Q: What does r2SCAN+D3(BJ)-ATM+SOC give for C5H5ClIN (space group P2_1/m)?
A: The volume of the unit cell (26 atoms) is 366.3 Å³.